1. film of anti-ThCr2Si2-type Gd2BiO2 (101) on cubic Y2O3 (110): r2SCAN+rVV10 (remark: this method failed a lab check: work of separation) separation work 1.72 J/m²
2. film of body-centered cubic Na (111) on hexagonal Hf3Al3C5 (0001), lattice match 2: r2SCAN+rVV10 separation work 1.11 J/m², d_min (film–substrate) 3.01 Å, ΔΦ (film relative to the substrate) -0.645 eV